Calculated properties

r2SCAN+rVV10 predicts that trigonal InSiSe3 (space group P-31m, No. 162) (at 600 K) has a median MFP of heat-carrying phonons of 24 nm, a median group velocity vg of the heat carriers of 2.4 km s⁻¹ and a κ-weighted median phonon relaxation time of 9.7 ps.

r2SCAN+rVV10 gives Cd2SeS (space group P-4m2) (at 300 K) a median MFP of heat-carrying phonons of 140 nm, a median group velocity vg of the heat carriers of 1.9 km s⁻¹ and a κ-weighted median phonon relaxation time of 75 ps.

r2SCAN predicts that tetragonal PtGd2BaO5 (space group P4/mbm, No. 127) (at 300 K) has a median MFP of heat-carrying phonons of 8.1 nm, a median group velocity vg of the heat carriers of 2.3 km s⁻¹ and a κ-weighted median phonon relaxation time of 4.6 ps.

r2SCAN gives trigonal TiRhBiO6 (space group P312, No. 149) (at 600 K) a median MFP of heat-carrying phonons of 14 nm, a median group velocity vg of the heat carriers of 2.8 km s⁻¹ and a κ-weighted median phonon relaxation time of 4.7 ps.

r2SCAN+rVV10 gives rhombohedral magnesium gallium sulfide (space group R-3m, No. 166) (at 600 K) a median MFP of heat-carrying phonons of 27 nm, a median group velocity vg of the heat carriers of 2.7 km s⁻¹ and a κ-weighted median phonon relaxation time of 8.5 ps.

r2SCAN gives rhombohedral CuAgF6 (space group R-3, No. 148) (at 600 K) a median MFP of heat-carrying phonons of 12 nm, a median group velocity vg of the heat carriers of 3.0 km s⁻¹ and a κ-weighted median phonon relaxation time of 3.9 ps.

r2SCAN gives orthorhombic RuCo (space group Pmma, No. 51) (at 300 K) a median MFP of heat-carrying phonons of 18 nm, a median group velocity vg of the heat carriers of 2.2 km s⁻¹ and a κ-weighted median phonon relaxation time of 9.4 ps.

r2SCAN predicts that trigonal IrTiBaO6 (space group P312, No. 149) (at 300 K) has a median MFP of heat-carrying phonons of 17 nm, a median group velocity vg of the heat carriers of 2.5 km s⁻¹ and a κ-weighted median phonon relaxation time of 7.4 ps.

r2SCAN+U gives Ba2CrSbO6 (space group Fm-3m) (at 600 K) a median MFP of heat-carrying phonons of 30 nm, a median group velocity vg of the heat carriers of 3.4 km s⁻¹ and a κ-weighted median phonon relaxation time of 6.3 ps.

r2SCAN predicts that trigonal NiLa6Ge2S14 (space group P3, No. 143) (at 600 K) has a median MFP of heat-carrying phonons of 23 nm, a median group velocity vg of the heat carriers of 2.5 km s⁻¹ and a κ-weighted median phonon relaxation time of 6.7 ps.

r2SCAN+U predicts that rhombohedral NiZnSr3O6 (space group R-3c, No. 167) (at 600 K) has a median MFP of heat-carrying phonons of 12 nm, a median group velocity vg of the heat carriers of 3.2 km s⁻¹ and a κ-weighted median phonon relaxation time of 3.4 ps.

r2SCAN predicts that orthorhombic TaMg2N3 (space group Cmc21, No. 36) (at 300 K) has a median MFP of heat-carrying phonons of 190 nm, a median group velocity vg of the heat carriers of 3.3 km s⁻¹ and a κ-weighted median phonon relaxation time of 55 ps.

r2SCAN+rVV10 gives orthorhombic BiMgSr2Sb (space group Cmc21, No. 36) (at 600 K) a median MFP of heat-carrying phonons of 14 nm, a median group velocity vg of the heat carriers of 1.6 km s⁻¹ and a κ-weighted median phonon relaxation time of 7.4 ps.

r2SCAN+rVV10 gives tetragonal Ga4MnZnSe8 (space group P-4, No. 81) (at 600 K) a median MFP of heat-carrying phonons of 48 nm, a median group velocity vg of the heat carriers of 2.1 km s⁻¹ and a κ-weighted median phonon relaxation time of 20 ps.

r2SCAN predicts that Nb2Co7 (space group Fmmm) (at 300 K) has a median MFP of heat-carrying phonons of 19 nm, a median group velocity vg of the heat carriers of 2.4 km s⁻¹ and a κ-weighted median phonon relaxation time of 8.5 ps.

r2SCAN+U gives monoclinic MnSnP2O8 (space group P21/m, No. 11) (at 300 K) a median MFP of heat-carrying phonons of 46 nm, a median group velocity vg of the heat carriers of 2.8 km s⁻¹ and a κ-weighted median phonon relaxation time of 15 ps.

r2SCAN predicts that rock-salt hafnium(III) nitride (space group Fm-3m, No. 225) (at 300 K) has a median MFP of heat-carrying phonons of 390 nm, a median group velocity vg of the heat carriers of 2.7 km s⁻¹ and a κ-weighted median phonon relaxation time of 120 ps.

r2SCAN+U gives rhombohedral CaNiC2O6 (space group R-3, No. 148) (at 300 K) a median MFP of heat-carrying phonons of 26 nm, a median group velocity vg of the heat carriers of 3.6 km s⁻¹ and a κ-weighted median phonon relaxation time of 5.3 ps.

r2SCAN gives hexagonal AuCoS2 (space group P63/mmc, No. 194) (at 300 K) a median MFP of heat-carrying phonons of 89 nm, a median group velocity vg of the heat carriers of 3.2 km s⁻¹ and a κ-weighted median phonon relaxation time of 24 ps.

r2SCAN predicts that rhombohedral strontium monouranate (at 300 K) has a median MFP of heat-carrying phonons of 20 nm, a median group velocity vg of the heat carriers of 2.8 km s⁻¹ and a κ-weighted median phonon relaxation time of 7.3 ps.

r2SCAN+U predicts that monoclinic V4CrFeO12 (space group C2, No. 5) (at 600 K) has a median MFP of heat-carrying phonons of 15 nm, a median group velocity vg of the heat carriers of 3.1 km s⁻¹ and a κ-weighted median phonon relaxation time of 3.8 ps.

r2SCAN predicts that monoclinic barium tellurate (space group P21/c, No. 14) (at 600 K) has a median MFP of heat-carrying phonons of 6.8 nm, a median group velocity vg of the heat carriers of 1.9 km s⁻¹ and a κ-weighted median phonon relaxation time of 3.7 ps.

r2SCAN predicts that rhombohedral ScLa3O6 (space group R-3, No. 148) (at 600 K) has a median MFP of heat-carrying phonons of 30 nm, a median group velocity vg of the heat carriers of 2.6 km s⁻¹ and a κ-weighted median phonon relaxation time of 9.1 ps.

r2SCAN gives La2MgSnO6 (space group P21/c) (at 300 K) a median MFP of heat-carrying phonons of 78 nm, a median group velocity vg of the heat carriers of 3.2 km s⁻¹ and a κ-weighted median phonon relaxation time of 17 ps.

r2SCAN+rVV10 gives orthorhombic CaSr3S4 (space group Cmmm, No. 65) (at 600 K) a median MFP of heat-carrying phonons of 29 nm, a median group velocity vg of the heat carriers of 2.7 km s⁻¹ and a κ-weighted median phonon relaxation time of 9.8 ps.

r2SCAN predicts that monoclinic LaAsO3 (space group P21/m, No. 11) (at 300 K) has a median MFP of heat-carrying phonons of 4.9 nm, a median group velocity vg of the heat carriers of 2.6 km s⁻¹ and a κ-weighted median phonon relaxation time of 2.0 ps.

r2SCAN gives YbPO4 (space group I41/a) (at 300 K) a median MFP of heat-carrying phonons of 37 nm, a median group velocity vg of the heat carriers of 3.1 km s⁻¹ and a κ-weighted median phonon relaxation time of 11 ps.

r2SCAN+U predicts that monoclinic FeCa5O6 (space group C2/m, No. 12) (at 300 K) has a median MFP of heat-carrying phonons of 41 nm, a median group velocity vg of the heat carriers of 4.3 km s⁻¹ and a κ-weighted median phonon relaxation time of 8.3 ps.

r2SCAN predicts that MnAlGe (space group Pnma) (at 300 K) has a median MFP of heat-carrying phonons of 13 nm, a median group velocity vg of the heat carriers of 2.8 km s⁻¹ and a κ-weighted median phonon relaxation time of 4.6 ps.

r2SCAN+rVV10 gives rhombohedral Bi2Sb2Te3Se3 (space group R3m, No. 160) (at 300 K) a median MFP of heat-carrying phonons of 26 nm, a median group velocity vg of the heat carriers of 1.4 km s⁻¹ and a κ-weighted median phonon relaxation time of 18 ps.

r2SCAN gives tetragonal Bi2DyO4I (space group P4/mmm, No. 123) (at 600 K) a median MFP of heat-carrying phonons of 7.1 nm, a median group velocity vg of the heat carriers of 1.9 km s⁻¹ and a κ-weighted median phonon relaxation time of 4.3 ps.

r2SCAN+rVV10 gives orthorhombic AlNaK2P2 (space group Ibam, No. 72) (at 300 K) a median MFP of heat-carrying phonons of 25 nm, a median group velocity vg of the heat carriers of 2.6 km s⁻¹ and a κ-weighted median phonon relaxation time of 8.2 ps.